Computed values

Crystal	Symmetry	Functional	Remark	Result
AuSb<sub>2</sub>U	P4/nmm	BEEF-vdW	not the ground state	unit cell volume (Z = 2) 197.3 Å³
HgTe	P3<sub>2</sub>21	PBEsol	-	unit cell volume (Z = 3) 179.2 Å³